Simulation summary

Calculations on NaSn4As3 (space group R-3m) with r2SCAN yield a cell volume V (hexagonal axes, 24 atoms) of 628.3 Å³.

With PET-OMat-S (machine-learned potential), we obtain for Co6FeNi7 (space group P4/mmm) a unit-cell volume (14 atoms) of 154.8 Å³.